Calculated properties

Co₅Zn [P3̄m1] was studied in DFT-r2SCAN, where its volume equals 11.3 Å³/atom.
Within PET-OMAD-S+D3(BJ) (machine-learned potential), a freestanding sheet of berndtite (S₂Sn) [P3̄m1] (3 monolayers) is found to have a cleavage energy of 0.53 J/m2.